Ta4AlC3(0001) on a cubic CuI(111)A substrate was studied in r2SCAN+rVV10, where its shortest interatomic distance across the interface equals 2.63 Å and its interface dipole (ID) equals 0.95 eV.
orthorhombic K2ReF8 [Pnma] was studied in r2SCAN meta-GGA, where its C11 equals 34.8 GPa, its C12 equals 17.3 GPa, its C13 equals 23.3 GPa, its C22 equals 52.5 GPa, its C23 equals 17.3 GPa and its C33 equals 44.2 GPa.
monoclinic La4SnAsS2 [P2/m] was studied in r2SCAN+rVV10, where its partial DOS of La 5d states at EF per eV and La atom equals 0.46, its partial DOS of La 4f states at EF per eV and La atom equals 0.083, its partial DOS of Sn 5s states at EF per eV and Sn atom equals 0.001, its partial DOS of Sn 5p states at EF per eV and Sn atom equals 0.28, its partial DOS of As 4s states at EF per eV and As atom equals 0.001 and its partial DOS of As 4p states at EF per eV and As atom equals 0.068.
Within r2SCAN meta-GGA, Hf2InP [R3m] is found to have a formation enthalpy of -0.82 eV per atom.